Computed values

C13H13F3O2 (P-1)
functional: r²SCAN+rVV10
bulk modulus: 12 GPa